DFT results

| Formula | Space group | System | Theory | Remark | Result | expt. |
|---|---|---|---|---|---|---|
| Hf2MoO6 | P-1 | at 300 K | r2SCAN+U | - | cubic anharmonic force as a percentage of the harmonic force at classical thermal displacements 13; Γ_4ph as a percentage of Γ_total for heat-carrying phonons 2; coherence contribution to lattice thermal conductivity in percent 2 | - |
| hafnium antimonide (HfSb2) | #129 | [110]–[001] shear strain: +4.5% | PET-OMAD-S (machine-learned potential) | - | lowest zone-center optical phonon frequency (negative if imaginary) 67.02 cm^-1 | - |
| magnesium zinc cobalt oxide (Mg30ZnCoO32) | #123 | - | HSE06 | - | calculated bandgap 4.71 eV | - |
| magnesium cadmium antimonide (MgCdSb4) | #22 | temperature: 300, mass of: Mg, mass: 112.4 | Boltzmann equation in r2SCAN+rVV10, with Mg's mass set to 112.4 | - | Tr(κ_ph)/3 at T = 300 K from the phonon Boltzmann equation at the r2SCAN level, with one atomic species assigned a different mass 1.60 W/m-K; largest eigenvalue of κ_lat (r2SCAN, phonon BTE, T = 300 K, one element's mass altered) 2.21 W/m-K; κ_lat along the lowest-conductivity axis (T = 300 K, BTE, r²SCAN, mass of one atomic species changed) 1.29 W/m-K; r2SCAN-BTE phonon thermal conductivity anisotropy factor (highest/lowest direction) at 300 K after changing the atomic mass of one element 1.71; orientationally averaged lattice thermal conductivity κ_l at 300 K with monoisotopic elements and mass substitution on one species (Peierls–Boltzmann equation, r2SCAN) 1.61 W/m-K; mean relative phonon linewidth at 300 K (BTE, r2SCAN, one element's mass changed) 2.20 % | - |
| DyPtSn intermetallic | #189 | - | r2SCAN, with independent particles | - | thin-film extinction coefficient (k) at λ = 193 nm 2.11; thin-film refractive index (n) at λ = 193 nm 1.48; thickness needed to block 193 nm light to OD 3 52 nm | - |
| neodymium copper sulfide (NdCuS2) | #14 | nitrogen replacing sulfur (NS), 4e position (0.09, 0.73, 0.5), grown under conditions most conducive to this defect | r2SCAN with HSE06 band edges | - | ΔH_f (E_F = E_VBM + E_g/2) 2.67 eV | - |
| orthorhombic BiF3 | - | - | r²SCAN | - | shear modulus μ 33.5 GPa; tensile modulus 85.0 GPa; Poisson's ratio 0.27; ρ 7.94 g cm⁻³; bulk modulus 41.1 GPa; elastic anisotropy index Aᵁ 3.8 | BiF3 (phase not stated): density 8.3 g/cm³ |
| BaSnSi3O9 | #188 | chromium replacing tin (CrSn), under the most favorable growth conditions for the defect | r2SCAN with HSE06 band edges | - | formation energy at the VBM for charge state -1 3.29 eV | - |
| Cu2HgSnSe3S(100) surface | #8 | - | r²SCAN | - | γ_surf 0.39 J m⁻² | - |
| Li2BaPa2O7 | I4/mmm | - | r2SCAN shifted to the HSE06 gap | - | threshold energy for direct absorption of 1 per micrometer 5.36 eV; calculated absorption threshold measured from the band-gap energy 0.34 eV; threshold energy for direct absorption of 10 per micrometer 5.76 eV; optical absorption coefficient for vertical transitions at a wavelength of 589 nm 0.00 per μm; theoretical maximum power conversion efficiency of a 0.5 μm thick solar cell from direct absorption 0.0 % | - |
| post-perovskite MgSiO3 | - | +1% uniaxial strain parallel to [010] | HSE06+BSE | - | lowest direct exciton binding energy 0.480 eV; first bright exciton energy E_X 6.446 eV; BSE refractive index at 589 nm 1.810 | unstrained MgSiO3 (clinoenstatite): refractive index 1.654 (at 589 nm, single value for biaxial crystal) |
| Pt3Sn(111)/MgSiN2(100) interface | - | - | r2SCAN+rVV10 | - | interface distance d_int 2.25 Å | - |
| Nb4Ru5Zn | P4/mmm | - | r²SCAN | - | d ln M/d ln V 7.73; bulk modulus 228 GPa | - |
| SrYbSi4N7 | #186 | - | HSE06 | - | calculated minimum direct band gap 3.67 eV | - |
| Pd8AgAs2 | C2/m | - | r²SCAN | - | cell volume per atom 16.0 A^3/atom | - |
| lithium manganese uranium chloride (Li2MnUCl8) | #10 | - | r2SCAN+U+rVV10 | - | magnetization M 0.00 Bohr magnetons per atom | - |
| R-3m NaHF2(11-20) on R-3m SrNiF6(11-20) | - | - | r2SCAN+rVV10 | - | W_sep 0.361 J m⁻²; closest atomic contact across the interface 2.30 Å; interface dipole Δ -0.485 eV | - |
| niobium sulfide (NbS2) | #63 | - | r2SCAN+rVV10 | - | exfoliation energy per unit area 22.8 meV/Å²; E_exf per atom 73 meV atom⁻¹; ionisation energy I of the free-standing layer 6.33 eV; single-layer electron affinity 6.05 eV | - |
| C10H4F2O2S | #62 | - | r2SCAN+rVV10 | - | formation enthalpy -0.31 eV per atom | - |
| HgSbP | #156 | - | r2SCAN+rVV10 | - | DOS at the Fermi level 0.26 per eV per atom | - |
| Ba2Sr2Y2Cu6O13 | Fmm2 | - | r2SCAN+U | - | shortest Cu–O distance 1.81 Å; shortest Y–O distance 2.34 Å; shortest Sr–O distance 2.58 Å; shortest Ba–O distance 2.71 Å | - |
| barium strontium arsenide (Ba2SrAs4) | #43 | strontium vacancy defect (VSr), under the most favorable growth conditions for the defect | r2SCAN+rVV10 with HSE06 band edges | further charges may be stable | formation energy at the VBM for charge state -2 3.17 eV | - |
| a-IZO (In:Zn = 50:50) | - | - | r2SCAN+rVV10 | a learned potential made the glass | average BEC of In 3.21 e; average BEC of O -2.13 e; average BEC of Zn 2.13 e | - |
| CuZr2N3 | Immm | - | r²SCAN | - | calculated bandgap 0.78 eV | - |
| PbZn3SSe3 | #25 | +1% uniaxial strain parallel to [010] | PBEsol | - | electron effective mass m* 0.28 m_e | - |
| Cu2ZnGeSe2S2(100) surface | #42 | terminated by half a plane of Cu2S2 over ZnGeSe2 | r²SCAN | - | calculated band gap at the surface 0.40 eV | - |
| hexagonal delafossite YCuO2 | - | - | r²SCAN | - | temperature coefficient of the conduction band edge at 300 K (fixed lattice) -0.41 meV/K; ZPR_c at fixed lattice constants -132 meV; CBM renormalization at 300 K without thermal expansion -214 meV | - |
| yttrium zirconium sulfide (Y2ZrS5) | #63 | - | r2SCAN+rVV10 shifted to the HSE06 gap | - | refractive index n (λ → ∞) 2.42; high-frequency dielectric constant ε_∞ 5.85; n(589 nm) 2.62; Δn (long-wavelength limit) 0.115; birefringence at 589 nm 0.158; threshold energy for direct absorption of 1 per micrometer 2.76 eV | - |
| Y2Ni4CuP3 | P-4m2 | - | r²SCAN | - | DOS at the Fermi level 0.46 per eV per atom | - |
| Sr3Pd2Ag intermetallic | #62 | - | r²SCAN | - | resistivity × MFP, worst axis 37.0 ×10⁻¹⁶ Ω m² | - |
| CsNdS2 | R-3m | - | HSE06 | - | calculated bandgap 2.95 eV | - |
| YBi2O4Cl | #123 | - | r²SCAN | - | C11 180 GPa; C12 96.3 GPa; C13 31.4 GPa; C33 90.5 GPa; C44 23.0 GPa; C66 91.8 GPa | - |